Computed values

* V5MnRu2 (I4/mmm): DFT (r2SCAN) average manganese spin moment with its induced spin polarisation included 1.14 Bohr magnetons